{"compound": "La2Cu3Zn5", "space_group": "P-4m2", "method": "r²SCAN", "ε_2 at 0.5 eV excluding the intraband (Drude) term": 99, "ε_2 at 0.75 eV excluding the intraband (Drude) term": 60, "ε_2 at 1 eV excluding the intraband (Drude) term": 47, "ε_2 at 1.25 eV excluding the intraband (Drude) term": 34, "ε_2 at 1.5 eV excluding the intraband (Drude) term": 22, "ε_2 at 2 eV excluding the intraband (Drude) term": 15}
{"compound": "Zr2FeCu", "space_group": "P4/mmm", "method": "r²SCAN", "ε_2 at 0.5 eV excluding the intraband (Drude) term": 58, "ε_2 at 0.75 eV excluding the intraband (Drude) term": 36, "ε_2 at 1 eV excluding the intraband (Drude) term": 30, "ε_2 at 1.25 eV excluding the intraband (Drude) term": 22, "ε_2 at 1.5 eV excluding the intraband (Drude) term": 19, "ε_2 at 2 eV excluding the intraband (Drude) term": 18}
{"compound": "TiPt4Al3", "space_group": "Pmma", "method": "r²SCAN", "ε_2 at 3 eV excluding the intraband (Drude) term": 13, "ε_2 at 5 eV excluding the intraband (Drude) term": 9.8}
{"compound": "Ru2ZrGa", "space_group": "P4/mmm, No. 123", "method": "r²SCAN", "ε_2 at 3 eV excluding the intraband (Drude) term": 22, "ε_2 at 5 eV excluding the intraband (Drude) term": 13}
{"compound": "TiTaSe4", "space_group": "P2/m, No. 10", "method": "r2SCAN+rVV10", "ε_2 at 0.5 eV excluding the intraband (Drude) term": 17, "ε_2 at 0.75 eV excluding the intraband (Drude) term": 12, "ε_2 at 1 eV excluding the intraband (Drude) term": 12, "ε_2 at 1.25 eV excluding the intraband (Drude) term": 13, "ε_2 at 1.5 eV excluding the intraband (Drude) term": 13, "ε_2 at 2 eV excluding the intraband (Drude) term": 6.7}
{"compound": "Ti2CrSi2", "space_group": "P4/mbm, No. 127", "method": "r²SCAN", "ε_2 at 3 eV excluding the intraband (Drude) term": 15, "ε_2 at 5 eV excluding the intraband (Drude) term": 8.6}
{"compound": "Sr2PdZn2", "space_group": "C2/m", "method": "r²SCAN", "ε_2 at 3 eV excluding the intraband (Drude) term": 5.6, "ε_2 at 5 eV excluding the intraband (Drude) term": 2.9}
{"compound": "Ni3SiB", "space_group": "C2/m, No. 12", "method": "r²SCAN", "ε_2 at 0.5 eV excluding the intraband (Drude) term": 30, "ε_2 at 0.75 eV excluding the intraband (Drude) term": 32, "ε_2 at 1 eV excluding the intraband (Drude) term": 34, "ε_2 at 1.25 eV excluding the intraband (Drude) term": 36, "ε_2 at 1.5 eV excluding the intraband (Drude) term": 29, "ε_2 at 2 eV excluding the intraband (Drude) term": 20}
{"compound": "EuZnPH", "space_group": "P63mc, No. 186", "method": "r²SCAN", "ε_2 at 0.5 eV excluding the intraband (Drude) term": 11, "ε_2 at 0.75 eV excluding the intraband (Drude) term": 8.7, "ε_2 at 1 eV excluding the intraband (Drude) term": 5.8, "ε_2 at 1.25 eV excluding the intraband (Drude) term": 4.2, "ε_2 at 1.5 eV excluding the intraband (Drude) term": 3.5, "ε_2 at 2 eV excluding the intraband (Drude) term": 2.0}
{"compound": "RbAu2Pb2", "space_group": "C2/m, No. 12", "method": "r²SCAN", "ε_2 at 0.5 eV excluding the intraband (Drude) term": 24, "ε_2 at 0.75 eV excluding the intraband (Drude) term": 25, "ε_2 at 1 eV excluding the intraband (Drude) term": 20, "ε_2 at 1.25 eV excluding the intraband (Drude) term": 14, "ε_2 at 1.5 eV excluding the intraband (Drude) term": 13, "ε_2 at 2 eV excluding the intraband (Drude) term": 16}
{"compound": "Ti5Sn3Si", "space_group": "P63/mcm, No. 193", "method": "r²SCAN", "ε_2 at 3 eV excluding the intraband (Drude) term": 15, "ε_2 at 5 eV excluding the intraband (Drude) term": 12}
{"compound": "Hf2TaAl", "space_group": "P4/mmm, No. 123", "method": "r²SCAN", "ε_2 at 0.5 eV excluding the intraband (Drude) term": 33, "ε_2 at 0.75 eV excluding the intraband (Drude) term": 24, "ε_2 at 1 eV excluding the intraband (Drude) term": 24, "ε_2 at 1.25 eV excluding the intraband (Drude) term": 20, "ε_2 at 1.5 eV excluding the intraband (Drude) term": 20, "ε_2 at 2 eV excluding the intraband (Drude) term": 17}